Simulation summary

| Compound | Symmetry | Method | Result |
|---|---|---|---|
| orthorhombic Zn₂Sc₂Ba | Cmmm | DFT (r2SCAN) | unit cell volume 270.6 Å³; number of atoms in the cell 10; volume per atom 27.06 Å³ |
| rhombohedral NiZn₂Ba | R-3m | r²SCAN+rVV10+SOC | unit cell volume (hexagonal axes, Z = 3) 264.8 Å³ |
| monoclinic AgTe₂O₅ | C2/c | rev-vdW-DF2 | cell volume 482.2 Å³; number of formula units Z 4; volume per atom 15.07 Å³ |
| rhombohedral Al₄CoRu₂ | R-3m | MACE-MPA-0 (machine-learned potential) | unit cell volume (hexagonal axes) 302.0 Å³; number of formula units Z 3 |